Computed values

tetragonal BCo2SiZr [I4mm] by r²SCAN -> 450 nm reflectance 44 %, 550 nm reflectance 48 %, 633 nm reflectance 52 %, 650 nm reflectance 53 %
Tl3AsPo3 [R3m] by r2SCAN+rVV10 -> 450 nm reflectance 49 %, 550 nm reflectance 47 %, 633 nm reflectance 46 %, 650 nm reflectance 45 %
Nb6RhSn [Pm-3] by r²SCAN -> 450 nm reflectance 61 %, 550 nm reflectance 66 %, 633 nm reflectance 66 %, 650 nm reflectance 67 %
monoclinic AuCa8Mg2 [C2/m] by r²SCAN -> 450 nm reflectance 55 %, 550 nm reflectance 67 %, 633 nm reflectance 70 %, 650 nm reflectance 70 %